We ran r2SCAN on Fe$_8$CoP (P6$_3$/mmc, hexagonal) and found that its unit cell volume (20 atoms) is 232.8 Å³.
We ran HISS on Sc$_2$ZrO (Cmmm, orthorhombic) and found that its unit cell volume (8 atoms) is 141.7 Å³.
When Cs$_2$AsH (Cmcm, orthorhombic) is calculated with r²SCAN+rVV10, the unit cell volume (16 atoms) is 640.6 Å³.
We ran r²SCAN+rVV10 on ordered Zr$_{0.5}$Ti$_{0.5}$Zn$_2$ (F$\bar{4}$3m, cubic) and found that its unit cell volume (24 atoms) is 372.4 Å³.
We ran GFN1-xTB (tight binding) on AlInP$_2$ (P$\bar{4}$m2, tetragonal) and found that its unit cell volume is 95.04 Å³ and its number of formula units Z is 1.
When Ac2ScInO6 (P21/c) is calculated with r2SCAN, the unit cell volume is 286.2 Å³, the number of atoms in the cell is 20 and the volume per atom is 14.31 Å³.
When Ca$_2$BeF$_6$ (Immm, orthorhombic) is calculated with PBEsol, the unit cell volume (18 atoms) is 214.8 Å³.
We ran r²SCAN+rVV10 on Mo$_2$S$_3$ (P$\bar{1}$, triclinic) and found that its unit cell volume (20 atoms) is 331.4 Å³.